DFT results

When 1L-HfNI/1L-PtSe₂ is calculated with r2SCAN+rVV10, the interfacial binding energy (Eb) is 14.75 meV/Å², the vertical distance between the layers is 3.639 Å and the potential step due to the interface dipole is -0.159 eV.
We ran r2SCAN+rVV10 on 1L-BiOCl/1L-PtO₂ and found that its interfacial binding energy (Eb) is 13.5 meV/Å², its vertical distance between the layers is 2.96 Å and its potential step due to the interface dipole is -0.0302 eV.
When 1L-TeO₂/1L-BiOI is calculated with r2SCAN+rVV10, the interfacial binding energy (Eb) is 12.68 meV/Å² and the vertical distance between the layers is 3.282 Å.
We ran r2SCAN+rVV10 on 1L-WSeS/1L-MoSSe and found that its interfacial binding energy (Eb) is 17.64 meV/Å², its vertical distance between the layers is 3.504 Å and its potential step due to the interface dipole is 0.036 eV.
We ran r2SCAN+rVV10 on 1L-WSe₂/1L-PtSeS and found that its interfacial binding energy (Eb) is 16.43 meV/Å², its vertical distance between the layers is 3.418 Å and its potential step due to the interface dipole is -0.176 eV.
When WTeS on HgI2 is calculated with r2SCAN+rVV10, the interfacial binding energy (Eb) is 11.53 meV/Å², the vertical distance between the layers is 3.507 Å and the potential step due to the interface dipole is -0.002 eV.
We ran r2SCAN+rVV10 on 1L-LaOBr/1L-PtSTe and found that its interfacial binding energy (Eb) is 11.5 meV/Å², its vertical distance between the layers is 3.70 Å and its potential step due to the interface dipole is -0.0984 eV.
We ran r2SCAN+rVV10 on 1L-HfS₂/1L-MgAl₂Se₄ and found that its interfacial binding energy (Eb) is 12.60 meV/Å², its vertical distance between the layers is 3.476 Å and its potential step due to the interface dipole is 0.089 eV.
When 1L-MoS₂/1L-ZrS₂ is calculated with r2SCAN+rVV10, the interfacial binding energy (Eb) is 15.64 meV/Å², the vertical distance between the layers is 3.32 Å and the potential step due to the interface dipole is -0.026 eV.
We ran r2SCAN+rVV10 on 1L-Bi₂Te₂Se/1L-ZrNBr and found that its interfacial binding energy (Eb) is 13.09 meV/Å² and its vertical distance between the layers is 3.591 Å.